Simulation summary

crystal  symmetry  case  method  static refractive index in the independent-particle approximation  Δn(ω→0) in the IPA
LiLuMg₁₈Se₁₆S₄  P3m1, No. 156  gap: G0W0, wavelength: 490, thickness: 500  r2SCAN with independent particles and G0W0's gap, at long wavelengths  2.27  0.000
Mn₃TaO₈  Cmmm, No. 65  gap: HSE06, wavelength: 193, thickness: 500  r2SCAN with independent particles and HSE06's gap, at long wavelengths  2.73  0.301